Simulation summary

Task: estimate the r2SCAN result for AlIr4Mg3Y16 in R3m, no. 160.
Answer: occupation n_4d per Y atom 2.1, occupied Y 4d band center relative to the Fermi level -1.54 eV, occupation n_5d per Ir atom 8.1, occupied Ir 5d band center relative to the Fermi level -2.77 eV, occupation n_3p per Al atom 2.9 and occupied Al 3p band center relative to the Fermi level -1.73 eV

Task: estimate the r2SCAN result for PdLa2CaO6 in P2_1/c, no. 14.
Answer: electron effective mass along b 1.9 mₑ, electron m* at 15° relative to the a axis 2.8 mₑ and electron effective mass m_e* at 15° from the (001) normal 3.0 mₑ

Q: What does PBEsol give for Al3Mn4Si in P4/mmm, no. 123?
A: The minimum optical phonon frequency ω_min at the Γ point (imaginary modes negative) is 126.7 cm^-1.

Task: estimate the r2SCAN, Reuss's bound at 300 K result for 4H-aluminium nitride.
Answer: Reuss bulk modulus K_R at 300 K (r2SCAN) 204.6 GPa
Experimentally, AlN (wurtzite, P63mc) has a bulk modulus of 210 GPa (300 K, adiabatic, derived from single-crystal stiffnesses).

Task: estimate the r2SCAN result for a (110)-oriented surface of MnCu2GeS4 in Pmn2_1, no. 31 (top layer MnS, then CuS, from the bulk band edges).
Answer: surface ionization potential (IP) 5.11 eV

Task: estimate the r2SCAN result for NiGe64 in R-3m.
Answer: average Ni Bader charge -0.06 e and average Ge Bader charge 0.00 e

Task: estimate the r2SCAN result for Al2CuSe4 in I-42m, no. 121.
Answer: stiffness matrix element C33 66.80 GPa, stiffness matrix element C44 28.47 GPa and ν_H 0.295

Task: estimate the PET-MAD-S 1.6 (machine-learned potential) result for the neutral Se vacancy (V_Se) in Sc4As3Se in Cmmm, no. 65 (32 atoms per supercell, pure elements as reference).
Answer: formation enthalpy 4.65 eV

Q: What does r2SCAN give for ZrHf4 in R-3m, no. 166?
A: The bulk elastic modulus is 101 GPa.

Task: estimate the r2SCAN+rVV10 result for TcTl2I2Cl4 in C2/m, no. 12.
Answer: magnetization M 0.00 Bohr magnetons per atom

Task: estimate the r2SCAN result for C11b moly disilicide.
Answer: directionally averaged linear thermal expansion coefficient α_L at 100 K 2.3 ×10⁻⁶ K⁻¹, directionally averaged linear thermal expansion coefficient α_L at 200 K 5.5 ×10⁻⁶ K⁻¹, directionally averaged linear thermal expansion coefficient α_L at 300 K 6.7 ×10⁻⁶ K⁻¹, directionally averaged linear thermal expansion coefficient α_L at 400 K 7.2 ×10⁻⁶ K⁻¹, directionally averaged linear thermal expansion coefficient α_L at 500 K 7.5 ×10⁻⁶ K⁻¹ and directionally averaged linear thermal expansion coefficient α_L at 700 K 7.7 ×10⁻⁶ K⁻¹
As measured, it has a linear thermal expansion coefficient of 8.5 10⁻⁶/K (mean coefficient).

Task: estimate the HSE06+D3(BJ) result for α-Bi2SeO5 ((001) in-plane biaxial strain of +4.5%).
Answer: calculated smallest valence-to-conduction band gap at the same k-point 4.392 eV

Q: What does HSE06 give for interstitial Na (Na_i) in amorphous GeO2 (remark: this method failed its lab check; a learned potential made the glass; only 2 of 6 sites gave a value)?
A: The standard deviation of the (+1/0) charge transition level above the VBM across sites is 0.28 eV.

Task: estimate the r2SCAN+rVV10 result for Zn2SiTe4 in P-42m, no. 111.
Answer: E_above_hull 123 meV/atom, atomisation energy per atom 2.82 eV per atom, crystal density 5.10 g/cc and DFT+SOC formation energy -0.210 eV per atom

Q: What does r2SCAN give for Ir2Mg3Sr2 in C2/m, no. 12?
A: The unscreened intraband plasma energy is 3.32 eV, the lowest principal unscreened plasma frequency is 2.87 eV, the lowest-energy plasmon is 6.86 eV, the −ε_1/ε_2 at 633 nm is 0.37, the solar absorptance α_s (opaque) is 42 % and the daylight transmittance of a 10 nm film is 35 %.

Task: estimate the PBEsol result for BaRuAs in P4/nmm (+2% biaxial strain in the (001) plane).
Answer: minimum optical phonon frequency ω_min at the Γ point (imaginary modes negative) 65.02 cm^-1

Q: What does r2SCAN give for a (311)-oriented surface of Ir5Sc2SiB2 in P4/mbm, no. 127?
A: The surface energy per unit area is 2.02 J/m2.

Q: What does r2SCAN+rVV10 give for TiBeN2 in P-4m2, no. 115?
A: The magnetization M is 0.00 Bohr magnetons per atom.

Task: estimate the r2SCAN+rVV10 result for BiMgSr2P in Cmc2_1, no. 36.
Answer: G 25.7 GPa, modulus of elasticity in tension 63.4 GPa, Poisson's ratio ν 0.23, crystal density 4.83 g/cc, inverse volume compressibility 38.9 GPa and universal elastic anisotropy (A_U) 0.13

Q: What does r2SCAN+U give for CuHgSe2O6 in P2_1/c, no. 14?
A: The E_above_hull is 0.0 meV/atom, the crystal density is 5.81 g/cc and the DFT+SOC formation energy is -0.832 eV per atom.

Q: What does r2SCAN+rVV10 give for Ga4InSb5 in R3m, no. 160 (remark: without LO-TO splitting)?
A: The highest-frequency Γ mode without LO–TO splitting is 225 cm^-1.

Task: estimate the r2SCAN+U result for V4MnO12 in C2, no. 5 (calculated at 300 K).
Answer: single-grain lattice thermal conductivity κ_l (b axis, 100 nm grain) 1.1 W/m-K

Q: What does r2SCAN give for La6RhIr2Pt in R3?
A: The Fermi-level DOS projected onto La 5d orbitals (per eV per La atom) is 0.65, the Fermi-level DOS projected onto La 4f orbitals (per eV per La atom) is 0.072, the Fermi-level DOS projected onto Rh 4d orbitals (per eV per Rh atom) is 0.16, the Fermi-level DOS projected onto Ir 5d orbitals (per eV per Ir atom) is 0.15 and the Fermi-level DOS projected onto Pt 5d orbitals (per eV per Pt atom) is 0.093.

Q: What does HSE06 give for BiZnRb in P-6m2, no. 187?
A: The D(E) averaged from about 0.2 eV below to about 0.2 eV above E_F is 0.044 states/eV per atom.

Task: estimate the r2SCAN result for Pt2Ag3Fe4 in Imm2, no. 44.
Answer: magnetization M 1.43 Bohr magnetons per atom

Task: estimate the r2SCAN+rVV10 result for tetragonal BaSe3 (100) covered by pyrochlore-type La2Zr2O7 (110).
Answer: work of interfacial separation 0.336 J/m2, shortest nearest-neighbour distance across the interface 2.54 angstrom and interfacial dipole -0.944 eV

Q: What does r2SCAN give for MoTiN in P31m, no. 157?
A: The formation energy is -1.02 eV per atom.

Task: estimate the r2SCAN result for Zr3LaF15 in R3m, no. 160.
Answer: electronic contribution to the dielectric constant 2.44, RI 1.56, birefringence δ 0.002, optical reflectivity at photon energies below E_g 0.048, electronic polarizability 21.4 Å³ per formula unit and largest ω_LO among the polar modes 659 cm^-1

Task: estimate the PBEsol result for Ge4STe3 in C2/m, no. 12.
Answer: mean atomic volume 23.9 Å³/atom

Q: What does r2SCAN give for changoite (Na2Zn(SO4)2·4H2O)?
A: The elastic tensor component C11 is 62.2 GPa, the elastic tensor component C12 is 28.5 GPa, the elastic tensor component C13 is 28.4 GPa, the elastic tensor component C22 is 60.9 GPa, the elastic tensor component C23 is 20.8 GPa and the elastic tensor component C33 is 76.6 GPa.

Q: What does r2SCAN give for SnTi2N in R3m, no. 160?
A: The basal-plane ρ_e-ph at 300 K is 16.99 μΩ·cm, the 300 K lattice-scattering resistivity along c is 67.40 μΩ·cm, the electron-phonon mass enhancement parameter λ is 0.437 and the 300 K electron mean free path is 6.104 nm.

Task: estimate the r2SCAN result for CuIr5Sc6 in Immm, no. 71.
Answer: maximum ρλ over the transport axes 26.5 ×10⁻¹⁶ Ω m²